crystal	symmetry	functional	remark	result
Ti$_{3}$Cu$_{4}$Ga$_{2}$	P-62m, no. 189	r2SCAN meta-GGA	-	unit cell volume (9 atoms) 126.9 Å³; volume per atom 14.11 Å³
BaCdGa$_{3}$	F222, no. 22	r2SCAN meta-GGA	-	unit cell volume (20 atoms) 474.2 Å³
AuInSn3	Cc	DFT (PBE)	-	unit cell volume (20 atoms) 525.5 Å³; volume per atom 26.27 Å³
SrAu$_{2}$SiSSe$_{3}$	P1, no. 1	OFR2	-	unit cell volume 202.0 Å³; number of atoms in the cell 8
Ti$_{2}$FeN	R-3m, no. 166	r2SCAN meta-GGA	-	unit cell volume (hexagonal axes) 144.9 Å³; number of atoms in the cell 12; volume per atom 12.07 Å³
rock salt chromium nitride	Fm-3m, no. 225	rev-vdW-DF2	-	unit cell volume (Z = 4) 68.72 Å³
Zr$_{4}$HfRu	P4/mmm, no. 123	TM	-	unit cell volume 124.5 Å³; number of formula units Z 1; volume per atom 20.74 Å³
Cu2GaAlO4	P-3m1	DFT-LDA	-	unit cell volume 81.40 Å³; number of formula units Z 1
RbGeSbBr6	P312	optB88-vdW	doubtful: it relaxed to a cell whose proportions differ from the given one's by over 8%	unit cell volume 336.3 Å³; number of formula units Z 1
CoRh	P-3m1, no. 164	DFT (PBEsol)	-	unit cell volume 48.54 Å³; number of atoms in the cell 4
LaPd2Al2	I4/mmm	r2SCAN meta-GGA	-	unit cell volume 198.5 Å³; number of formula units Z 2; volume per atom 19.85 Å³
Hf$_{2}$TaSe$_{6}$	R-3, no. 148	r2SCAN+D3(BJ)	-	unit cell volume (hexagonal axes) 644.3 Å³; number of formula units Z 3
YMgInCl$_{6}$	P312, no. 149	r2SCANh	-	unit cell volume (9 atoms) 273.5 Å³
Sc$_{6}$CuTe$_{2}$	P-62m, no. 189	HISS	-	unit cell volume (Z = 1) 197.7 Å³
tetragonal intermetallic PrNiSn₃	I4mm, #107	r2SCAN meta-GGA	-	unit cell volume 238.6 Å³; number of formula units Z 2
ScAuAg	P4/mmm	PET-OMAD-S (machine-learned potential)	-	unit cell volume 107.0 Å³; number of atoms in the cell 6